Computed values

| Compound | Space group | Theory | Result |
|---|---|---|---|
| CaY5N6 | C2/m | DFT-r2SCAN | C_abs/V of a small sphere in water (400–700 nm) 13 μm²/μm³; C_abs/V of a small sphere in water (700–1350 nm) 16 μm²/μm³ |
| SrRuOsP2 | I-4m2 | DFT-r2SCAN | ε2^inter(3 eV) 12; ε2^inter(5 eV) 5.2 |